Simulation summary

- Mn2RhPt5 (space group Pbam): r2SCAN states at Fermi level with spin-orbit coupling 0.71 per eV per atom, cohesive energy with spin-orbit coupling 5.14 eV/atom
- ZrMnBa<sub>2</sub>Te<sub>5</sub> (space group #36): r2SCAN+rVV10 gap slope with pressure -61.0 meV/GPa, computed gap slope with log volume 1.97 eV, computed least direct gap slope with log volume 1.52 eV, log moment slope with log volume 0.10, hydrostatic bulk modulus 32.3 GPa